First-principles data

r²SCAN+rVV10 gives C7H6O4N3S2Cl (P1) a Vzz(Cl) of 36.6 ×10²¹ V/m², an EFG asymmetry parameter η at the Cl site of 0.17, an unsigned quadrupole coupling constant (QCC) of Cl of 72.3 MHz and a position of the highest-frequency peak in the chlorine NQR spectrum of 36.3 MHz. r²SCAN+U gives rhombohedral iron(III) fluoride (R-3c) a magnetization M of 0.0 μB per atom. r2SCAN meta-GGA predicts that Li1 Se2 Y1 (I41/amd) (same cell size and shape as LiYS2) has a frequency of the lowest Γ-point optical mode (negative values denote imaginary frequencies) of 83.88 1/cm. r²SCAN with HSE06 band edges predicts that Ga on Zn's site in ZnGa2Se4 (P-42m) has a donor level (1+/0) above Ev of 2.15 eV and a donor level (1+/0) below Ec of 0.02 eV. rev-vdW-DF2 predicts that Al1 Ga1 O3 (R3m) has a cell volume per atom of 10 Å³/atom. PET-MAD-S 1.6 (machine-learned potential) gives CaTiH6 (R-3m) (remark: doubtful: the cell is unstable against strain in DFT) a shear modulus (VRH average) of 21.48 GPa, an E_VRH of 53.84 GPa, an elastic constant C11 of 58.35 GPa, an elastic constant C12 of 18.60 GPa, an elastic constant C13 of 11.78 GPa and an elastic constant C33 of 147.4 GPa. rev-vdW-DF2 predicts that a chlorine substitutional on selenium (site 4 of 4) in Hf1 Se8 Ta1 Zr2 (C2/m) (site fraction 1/16) (remark: doubtful: it includes the strain energy of another functional's geometry) has an energy of substitution of -0.8 eV. DFT (PBEsol) predicts that Ag1 S4 Sn2 Y1 (P2/m) (-1% uniaxial strain parallel to [001]) has a frequency of the lowest Γ-point optical mode (negative values denote imaginary frequencies) of -25.53 1/cm.